Simulation summary

Crystal  Symmetry  System  Functional  Result
Ba$_6$S$_5$Te  C2/m  -  GGA-PBEsol  minimum optical phonon frequency ω$_{min}$ at the Γ point (imaginary modes negative) 61.90 cm⁻¹
Bi$_2$O$_2$S  P$\bar{3}$m1  +2% biaxial strain parallel to (0001)  AM05  minimum optical phonon frequency ω$_{min}$ at the Γ point (imaginary modes negative) 66.34 cm⁻¹
AuIn$_3$As$_2$S$_2$  P$\bar{4}$m2  -  BEEF-vdW  minimum optical phonon frequency ω$_{min}$ at the Γ point (imaginary modes negative) -32.81 cm⁻¹
NiIn  P6/mmm  at the lattice parameters of CuIn  HSEsol  minimum optical phonon frequency ω$_{min}$ at the Γ point (imaginary modes negative) 77.41 cm⁻¹
Zr2Ga  I4/mcm  -  HSE  minimum optical phonon frequency ω$_{min}$ at the Γ point (imaginary modes negative) 89.39 cm⁻¹
BeZn$_2$S$_3$  Imm2  at 6 GPa  r²SCAN  minimum optical phonon frequency ω$_{min}$ at the Γ point (imaginary modes negative) 90.67 cm⁻¹; one-third of the trace of the high-frequency dielectric tensor 5.360; directionally averaged long-wavelength refractive index 2.315
rhombohedral Na3MnH6  R-3  -  PET-OMat-S (machine-learned potential)  minimum optical phonon frequency ω$_{min}$ at the Γ point (imaginary modes negative) 65.34 cm⁻¹
TiSiO$_4$  Cmmm  -  rigid-ion Morse (force field)  minimum optical phonon frequency ω$_{min}$ at the Γ point (imaginary modes negative) 39.07 cm⁻¹